First-principles data

HfONH [Pnma, #62] by r2SCAN+D4 → E<sub>hull</sub> (compound itself excluded from the hull) 33 meV atom⁻¹